{"compound": "TiV2O6", "space_group": "Pnnm", "method": "r2SCAN+U", "remark": "without LO-TO splitting", "top optical phonon [cm-1]": 840}